Computed values

Crystal	Space group	Functional	E_hull [meV atom⁻¹]	Cohesive energy per atom [eV atom⁻¹]	Electronic DOS g(EF) [per eV per atom]	Sommerfeld constant without mass enhancement [mJ/(mol K²)]	D_calc [g/cc]	SOC-corrected formation energy [eV atom⁻¹]
Al8 Mg1 Pt6	R-3	r2SCAN	6	5.35	0.21	7.3	9.66	-1.032